DFT results

| crystal | symmetry | method | powder average of the second-order non-linear coefficient d at zero frequency [pm/V] | static SHG d_max (parallel polarizations) [pm/V] |
|---|---|---|---|---|
| CsAsF4 | Cc | r2SCAN, static, by perturbation theory | 1.08 | 1.66 |